Computed values

PBE gives Pt3Sn-coated ruthenium (0001) at 200 °C under a strain of −1% a lowest exchange energy with the second layer of 1.09 eV, a M-CO stretch of atop CO of 476 cm⁻¹, a C-O stretch of atop CO of 2061 cm⁻¹, a desorption temperature of 190 K and a CO coverage of 0.00 ML.